Calculated properties

K2GeSi3O9 (P63/m); r2SCAN meta-GGA; nearest neighbours (Si–O): 1.60 Å; nearest neighbours (Ge–O): 1.88 Å; nearest neighbours (K–O): 2.77 Å
NpIn2Br8 (No. 12); r2SCAN+rVV10; nearest neighbours (In–Br): 2.47 Å; nearest neighbours (Np–Br): 2.67 Å
YAg2KF6 (No. 146); r2SCAN meta-GGA; nearest neighbours (Y–F): 2.17 Å; nearest neighbours (Ag–F): 2.34 Å; nearest neighbours (K–F): 2.57 Å
ZnTc2O8 (zinc pertechnetate) (No. 164); r2SCAN+rVV10; nearest neighbours (Tc–O): 1.69 Å; nearest neighbours (Zn–O): 2.04 Å
ZnAg2GeTe4 (No. 82); r2SCAN+rVV10; nearest neighbours (Ge–Te): 2.61 Å; nearest neighbours (Zn–Te): 2.63 Å; nearest neighbours (Ag–Te): 2.75 Å
Na2RbTe2 (No. 11); r2SCAN+rVV10; nearest neighbours (Na–Te): 3.00 Å; nearest neighbours (Rb–Te): 3.57 Å
Pd4NiSr2Sb3 (No. 115); r2SCAN meta-GGA; nearest neighbours (Ni–Pd): 2.60 Å; nearest neighbours (Pd–Sb): 2.60 Å; nearest neighbours (Sr–Ni): 3.45 Å
fluorite-type Ga2Pt; r2SCAN meta-GGA; nearest neighbours (Pt–Ga): 2.57 Å
In2S3 (indium sulphide) (No. 12); r2SCAN meta-GGA; nearest neighbours (In–S): 2.44 Å
AgCo2Y5 (No. 140); r2SCAN meta-GGA; nearest neighbours (Y–Co): 2.85 Å; nearest neighbours (Y–Ag): 3.25 Å
Al2Rh4La3 (No. 12); r2SCAN meta-GGA; nearest neighbours (Rh–Al): 2.51 Å; nearest neighbours (La–Rh): 2.82 Å
LaY2Si6 (P6/mmm); r2SCAN meta-GGA; nearest neighbours (Si–Si): 2.31 Å; nearest neighbours (Y–Si): 3.13 Å; nearest neighbours (La–Si): 3.16 Å
C8H12CuN2O8S2 (No. 14); r2SCAN+rVV10; nearest neighbours (N–Cu): 1.95 Å
YHf (P-6m2); r2SCAN meta-GGA; nearest neighbours (Y–Hf): 3.32 Å
VMnRuZn (F-43m); r2SCAN meta-GGA; nearest neighbours (Mn–Zn): 2.59 Å; nearest neighbours (V–Mn): 2.59 Å; nearest neighbours (V–Ru): 2.59 Å
Cu2NiCo (No. 160); r2SCAN meta-GGA; nearest neighbours (Co–Ni): 2.46 Å; nearest neighbours (Cu–Cu): 2.49 Å